Computed values

According to MACE-MPA-0 (machine-learned potential), SnSrP (space group P2_1/m) has a cell volume (6 atoms) of 170.8 Å³ and a volume per atom of 28.47 Å³.
According to DFT-r2SCAN, Al2Ga4InAs7 (space group R3m) has a unit cell volume (hexagonal axes) of 991.1 Å³ and a number of formula units Z of 3.
According to PET-MAD-S 1.6 (machine-learned potential), AlSb (space group Cmcm) has a unit cell volume (Z = 12) of 555.9 Å³ and a volume per atom of 23.16 Å³.
At the r2SCAN+D4 level, HgIBr (space group I4_1md) shows a conventional cell volume of 464.8 Å³ and a number of formula units Z of 4.
At the r2SCAN+U level, V7AlO16 (space group C2/c) shows a volume of the conventional unit cell (Z = 4) of 941.8 Å³.
According to DFT-r2SCAN, TiSr2GeO6 (space group Fm-3m) has a volume of the conventional unit cell of 457.2 Å³, a number of atoms in the cell of 40 and a volume per atom of 11.43 Å³.
At the r2SCAN+rVV10 level, RaF2 (space group Fm-3m) shows a volume of the unit cell of 256.7 Å³ and a number of formula units Z of 4.
At the SCAN+rVV10 level, Pb3GeO (space group Pm-3m) shows a conventional cell volume (Z = 1) of 120.6 Å³.
At the DFT-PBEsol level, NiHf4P (space group P4/mcc) shows a conventional cell volume (12 atoms) of 209.3 Å³.
At the PET-OMat-S (machine-learned potential) level, Ti2YLaO6 (space group P4/mmm) shows a cell volume V (10 atoms) of 121.1 Å³.
At the DFT-r2SCAN level, AlInAg2Te4 (space group I-4) shows a unit cell volume of 518.1 Å³, a number of formula units Z of 2 and a volume per atom of 32.38 Å³.
At the DFT-r2SCAN level, NaSbS2 (space group C2/m) shows a unit-cell volume of 377.0 Å³ and a number of atoms in the cell of 16.
According to DFT-r2SCAN, BiZr2Sb3 (space group P2_1/m) has a cell volume V of 300.5 Å³ and a number of formula units Z of 2.
At the HSE06+D3 level, PbB4O7 (space group Pmn2_1) shows a volume of the unit cell (Z = 2) of 201.4 Å³.
At the MACE-MPA-0 (machine-learned potential) level, Zr2AlRu3 (space group P-3m1) shows a volume of the unit cell of 97.31 Å³, a number of formula units Z of 1 and a volume per atom of 16.22 Å³.
At the DFT-PBEsol level, ZrNbTa2Si4 (space group Pmmm) shows a cell volume (Z = 1) of 127.3 Å³ and a volume per atom of 15.91 Å³.
At the rev-vdW-DF2 level, Hf3Zr2SSe9 (space group P3m1) shows a unit cell volume (15 atoms) of 369.9 Å³.
According to DFT-r2SCAN, USiO5 (space group P4/n) has a volume of the unit cell of 193.5 Å³ and a number of atoms in the cell of 14.
According to DFT-PBEsol, BiTi4Hf2Sb (space group P-1) has a volume of the conventional unit cell of 311.6 Å³ and a number of atoms in the cell of 16.
According to DFT-r2SCAN, Fe6Co7Ni10Si7O40 (space group P1) has a cell volume (70 atoms) of 683.2 Å³.
At the DFT-r2SCAN level, Bi4Mg5Dy (space group P-3m1) shows a volume of the conventional unit cell (10 atoms) of 285.2 Å³ and a volume per atom of 28.52 Å³.
According to MACE-MPA-0 (machine-learned potential), CoCsO2 (space group Fd-3m) has a unit-cell volume (32 atoms) of 626.7 Å³.
At the DFT-r2SCAN level, IrPaSi3 (space group I4mm) shows a unit cell volume of 168.7 Å³ and a number of atoms in the cell of 10.
At the DFT-PBE level, Hf3GeO8 (space group C2/m) shows a cell volume V of 286.8 Å³ and a number of atoms in the cell of 24.
At the r2SCAN+U level, LaNi2O3(NO2) (space group P-1) shows a cell volume of 224.6 Å³ and a number of formula units Z of 2.
According to DFT-r2SCAN, SnHf2GeO8 (space group I-42m) has a unit cell volume (24 atoms) of 259.0 Å³ and a volume per atom of 10.79 Å³.
At the PET-OMat-S (machine-learned potential) level, GaIn3Sb4 (space group P-43m) shows a cell volume V (8 atoms) of 279.0 Å³ and a volume per atom of 34.87 Å³.
At the rev-vdW-DF2 level, Sb4Se4TeS (space group C2/m) shows a unit cell volume (20 atoms) of 550.5 Å³.
At the DFT-PBEsol level, PbZnCu2Te4 (space group I-42m) shows a cell volume V (16 atoms) of 459.1 Å³.
According to r2SCAN+rVV10, KLa5Th2O2 (space group C2/m) has a cell volume (40 atoms) of 1136 Å³.
According to DFT-PBEsol, SnMgNa2Se4 (space group I-4) has a cell volume (16 atoms) of 458.6 Å³.
According to DFT-r2SCAN, HfTaIr6 (space group Fm-3m) has a unit cell volume of 481.9 Å³ and a number of atoms in the cell of 32.